ordered Al0.5In0.5N (No. 156) by PET-MAD-S 1.6 (machine-learned potential) → unit cell volume (4 atoms) 51.50 Å³
Nb10CoRh (C2/m) by PET-OMat-S (machine-learned potential) → unit cell volume 415.5 Å³, number of atoms in the cell 24, volume per atom 17.31 Å³
NiS3 (No. 47) by PET-OMat-S (machine-learned potential) → unit cell volume (Z = 1) 58.04 Å³
CsIF (No. 139) by PET-MAD-S 1.6 (machine-learned potential) → unit cell volume (Z = 4) 412.6 Å³
Sn2Pb4SiO8 (I-4m2) by DFT (PBEsol) → unit cell volume (30 atoms) 573.5 Å³, volume per atom 19.12 Å³
RbSbO2 (No. 15) by DFT (LDA) (remark: doubtful: it relaxed to a cell whose proportions differ from the given one's by over 8%) → unit cell volume 310.9 Å³, number of formula units Z 4
CdTe (P42/mnm) by DFT (LDA) → unit cell volume 277.6 Å³, number of formula units Z 4
NbSeS (No. 58) by r2SCAN+rVV10 → unit cell volume (12 atoms) 251.9 Å³
SrNi3 (R-3m) by DFT (r2SCAN) → unit cell volume (hexagonal axes) 554.0 Å³, number of atoms in the cell 36
Ba2Au4InAl3 (No. 115) by DFT (r2SCAN) → unit cell volume 235.9 Å³, number of atoms in the cell 10
Nb2Sn (Fmmm) by TM → unit cell volume (Z = 4) 225.8 Å³
NbWO4 (No. 6) by vdW-DF2 → unit cell volume 77.10 Å³, number of atoms in the cell 6